Calculated properties

| formula | space group | functional | remark | result |
|---|---|---|---|---|
| Sc2MgCdGa2O8 | Pm | GGA-PBEsol | - | cell volume (14 atoms) 165.0 Å³ |
| BaMg5P4 | P-3m1 | optB88-vdW | - | unit cell volume (Z = 1) 226.2 Å³ |
| Sr2TiRuO6 | I4/m | r²SCAN | - | conventional cell volume 239.9 Å³; number of atoms in the cell 20 |
| GaIr2O6 | P-421m | r²SCAN | - | unit cell volume 187.2 Å³; number of formula units Z 2 |
| Ga3SeP2 | Immm | GGA-PBEsol | - | unit-cell volume 209.3 Å³; number of atoms in the cell 12 |
| Ba3V2O8 | R-3m | PET-MAD-S 1.6 (machine-learned potential) | - | unit cell volume (hexagonal axes, 39 atoms) 618.0 Å³ |
| Eu2BiSb2 | Immm | HSE | - | volume of the unit cell 323.9 Å³; number of atoms in the cell 10 |
| SrPbO3 | Imma | AM05 | - | unit-cell volume 298.1 Å³; number of atoms in the cell 20 |
| Ba3SnTi2O9 | Cmmm | GGA-PBEsol | - | volume of the unit cell 390.1 Å³; number of atoms in the cell 30 |
| NaCl-type NdN | - | PBE+D3 | - | volume of the conventional unit cell (Z = 4) 134.9 Å³; volume per atom 16.86 Å³ |
| PbFeO3 | Pm-3m | MACE-MPA-0 (machine-learned potential) | - | volume of the unit cell (5 atoms) 62.10 Å³ |
| ZnGaSn | Fmmm | BEEF-vdW | - | cell volume 536.4 Å³; number of formula units Z 8; volume per atom 22.35 Å³ |
| Cs4SnF6 | C2 | r2SCAN+rVV10 | - | unit cell volume (22 atoms) 601.7 Å³ |
| CeRu4P12 | Im-3 | LAK | - | unit cell volume 534.5 Å³; number of atoms in the cell 34 |
| GaTaO4 | Pbcn | HSE | - | cell volume V 252.6 Å³; number of atoms in the cell 24; volume per atom 10.53 Å³ |
| YPd2Ga4 | Pnma | r²SCAN | - | cell volume V 484.1 Å³; number of atoms in the cell 28; volume per atom 17.29 Å³ |
| Ti3TaSi4 | Pmmm | GGA-PBEsol | - | conventional cell volume (8 atoms) 116.0 Å³ |
| Fr2AuCl5 | P4/mmm | AM05 | doubtful: it relaxed to a cell whose proportions differ from the given one's by over 8% | unit cell volume 302.5 Å³; number of formula units Z 1; volume per atom 37.82 Å³ |
| TlPO3 | P21/c | r²SCAN | - | unit cell volume 327.8 Å³; number of atoms in the cell 20 |
| TiZr2S5Se | Cm | r2SCAN+D3(BJ) | - | cell volume V (18 atoms) 396.2 Å³ |
| RbCsAu4P2 | I-4m2 | GGA-PBEsol | - | conventional cell volume 507.3 Å³; number of formula units Z 2 |
| LuSc2Ni4Sb3 | P3m1 | GGA-PBE | - | conventional cell volume 182.5 Å³; number of formula units Z 1; volume per atom 18.25 Å³ |
| LaIr3Si2 | P6/mmm | GGA-PBE | - | volume of the conventional unit cell 102.8 Å³; number of formula units Z 1 |
| Fe2IrAl | F-43m | r²SCAN | - | cell volume (16 atoms) 204.8 Å³; volume per atom 12.80 Å³ |